Computed values

At the MACE-MPA-0 (machine-learned potential) level, L12 YPt$_{3}$ (Pm$\bar{3}$m, no. 221) shows a volume of the conventional unit cell (4 atoms) of 71.08 Å³ and a volume per atom of 17.77 Å³.